First-principles data

Calculations on Hg$_{2}$BrF (Cm, monoclinic) with r2SCAN+rVV10 yield a unit cell volume (Z = 2) of 207.9 Å³ and a volume per atom of 25.99 Å³. With r2SCAN meta-GGA, we obtain for PtHg (P4/mmm) a unit cell volume of 35.18 Å³, a number of formula units Z of 1 and a volume per atom of 17.59 Å³. With r2SCAN meta-GGA, we obtain for intermetallic CoBe$_{2}$ (Cmcm, orthorhombic) a unit cell volume (Z = 4) of 99.12 Å³ and a volume per atom of 8.260 Å³. With HSE06 hybrid DFT, we obtain for Ru$_{8}$Si (ruthenium silicide) (I4/mmm, tetragonal) a unit cell volume (18 atoms) of 238.4 Å³ and a volume per atom of 13.24 Å³. Calculations on Mg$_{3}$Mo$_{3}$O$_{8}$ (magnesium molybdenum oxide) (P2$_{1}$, monoclinic) with r2SCAN+U yield a volume of the unit cell of 651.3 Å³ and a number of formula units Z of 4. With r2SCAN meta-GGA, we obtain for intermetallic Ta$_{2}$WMn (Pmma, orthorhombic) a unit cell volume of 124.5 Å³, a number of formula units Z of 2 and a volume per atom of 15.56 Å³. Calculations on FeGaGe$_{2}$ (iron gallium germanide) (C2/m, monoclinic) with r2SCAN meta-GGA yield a unit cell volume of 265.9 Å³, a number of atoms in the cell of 16 and a volume per atom of 16.62 Å³. Calculations on NaAg$_{3}$Ti$_{2}$Se$_{6}$ (sodium silver titanium selenide) (P31m, trigonal) with r2SCAN+rVV10 yield a cell volume V of 268.0 Å³ and a number of formula units Z of 1. With DFT-LDA, we obtain for Mg$_{2}$InN (magnesium indium nitride) (Cmcm, orthorhombic) a cell volume V of 262.1 Å³ and a number of atoms in the cell of 16. With r2SCAN+rVV10, we obtain for Sn$_{3}$S$_{2}$Br$_{2}$ (C2/m, monoclinic) a cell volume of 396.1 Å³, a number of atoms in the cell of 14 and a volume per atom of 28.29 Å³. Calculations on C15 Laves phase GdRu2 (Fd-3m) with r2SCAN meta-GGA yield a volume of the unit cell of 435.8 Å³ and a number of atoms in the cell of 24. Calculations on C$_{8}$H$_{12}$S$_{4}$ (P$\bar{1}$, triclinic) with r2SCAN+D3(BJ) yield a unit cell volume (Z = 1) of 263.4 Å³. Calculations on CoSnSb2 (R3m) with PET-OMat-S (machine-learned potential) yield a conventional cell volume (hexagonal axes, Z = 3) of 345.1 Å³. With HSE06 hybrid DFT, we obtain for Zr$_{2}$GeN$_{4}$ (Pmma, orthorhombic) a unit cell volume of 172.8 Å³ and a number of atoms in the cell of 14. With HISS, we obtain for LuCuCd (P63/mmc) a unit cell volume (Z = 2) of 123.1 Å³. Calculations on intermetallic HoIn$_{3}$ (Pm$\bar{3}$m, cubic) with BEEF-vdW yield a unit cell volume (4 atoms) of 104.7 Å³ and a volume per atom of 26.18 Å³.